Computed values

Formula & Space group & Theory & Remark & Result \\
\hline
SrPd8Zn4 & I4/mmm & DFT (r2SCAN) & - & unit cell volume (26 atoms) 411.3 Å³; volume per atom 15.82 Å³ \\
YHf2C3 & P-3m1 & PET-OMat-S (machine-learned potential) & - & unit cell volume (Z = 1) 81.73 Å³ \\
La2AuAgSb4 & P-4m2 & PET-OMat-S (machine-learned potential) & - & unit cell volume 212.9 Å³; number of formula units Z 1 \\
Ti4AsSb2Bi & P2/m & MACE-MPA-0 (machine-learned potential) & - & unit cell volume 167.2 Å³; number of atoms in the cell 8; volume per atom 20.90 Å³ \\
Ca5Ge4Te9 & P-3m1 & r²SCANh & - & unit cell volume 542.2 Å³; number of formula units Z 1 \\
MgSc2InN & P4/mmm & hybrid DFT (HSE06) & - & unit cell volume 85.97 Å³; number of formula units Z 1 \\
Mg2Co3CuO6 & Pm & DFT (PBEsol) & not the ground state & unit cell volume (12 atoms) 110.5 Å³ \\
Sr3PdGa10O20 & C2/m & DFT (r2SCAN) & - & unit cell volume (Z = 2) 879.2 Å³; volume per atom 12.93 Å³ \\
CdZn4Se4Te & R3m & Stillinger-Weber (force field) & - & unit cell volume (hexagonal axes) 743.0 Å³; number of atoms in the cell 30; volume per atom 24.77 Å³ \\
PtGe2 & Pnnm & hybrid DFT (HSE06) & - & unit cell volume (6 atoms) 105.1 Å³ \\
SrRu2O6 & P-31m & DFT (r2SCAN) & - & unit cell volume 122.3 Å³; number of atoms in the cell 9 \\
CaCu5-type SrCu5 & P6/mmm & DFT (PBEsol) & - & unit cell volume (Z = 1) 91.30 Å³ \\
Ba3Sc2Te2O12 & P-6m2 & DFT (r2SCAN) & - & unit cell volume 294.5 Å³; number of formula units Z 1 \\
Fe2Co & P21/m & DFT (r2SCAN) & - & unit cell volume (6 atoms) 68.70 Å³ \\
UGa2 & P6/mmm & PET-OMat-S (machine-learned potential) & doubtful: the cell's symmetry or starting geometry may have kept it from a lower structure & unit cell volume 56.91 Å³; number of atoms in the cell 3 \\
LaAcInN3 & P21/m & DFT (r2SCAN) & - & unit cell volume 207.2 Å³; number of formula units Z 2; volume per atom 17.27 Å³ \\
TlCuHfS3 & Cmcm & DFT (r2SCAN) & - & unit cell volume (Z = 4) 515.0 Å³ \\
MgSn4 & I4/mmm & DFT (r2SCAN) & - & unit cell volume 292.8 Å³; number of formula units Z 2 \\
Al6AsSb5 & Cm & DFT (PBEsol) & - & unit cell volume (Z = 2) 676.6 Å³; volume per atom 28.19 Å³ \\
MgCd3ZnTe5 & R3m & SOGGA & - & unit cell volume (hexagonal axes) 972.0 Å³; number of atoms in the cell 30 \\
CsAg3Cl4 & Pm-3m & DFT (PBEsol) & - & unit cell volume (Z = 1) 205.3 Å³ \\
LaFeSi & P4/nmm & DFT (PBE) & - & unit cell volume (Z = 2) 120.9 Å³; volume per atom 20.15 Å³ \\
MnCo3PbGa3 & R3 & DFT (PBEsol) & - & unit cell volume (hexagonal axes) 332.6 Å³; number of formula units Z 3 \\
half-Heusler TaCoSn & - & DFT (PBE) & - & unit cell volume 212.0 Å³; number of formula units Z 4 \\